Calculated properties

[r2SCAN] NpRbCs2F8 (space group I-4m2, No. 119): energy above the ground-state hull = 0.0 meV per atom, cohesive energy of the solid = 4.50 eV per atom, density = 4.86 g/cm^3, ΔHf (incl. SOC) = -3.394 eV per atom